First-principles data

Task: estimate the r2SCAN result for Pd2HfIn in Fm-3m.
Answer: cell volume 280.5 Å³ and number of atoms in the cell 16

Task: estimate the r2SCAN result for trigonal Cd3Zn3Se5Te in P3m1.
Answer: cell volume (12 atoms) 320.7 Å³ and volume per atom 26.72 Å³

Task: estimate the r2SCAN result for orthorhombic Na2SiS3 in Cmc2_1.
Answer: cell volume (Z = 4) 572.8 Å³

Task: estimate the r2SCAN result for monoclinic LiAlO2 in C2/m.
Answer: cell volume (Z = 10) 310.4 Å³ and volume per atom 7.760 Å³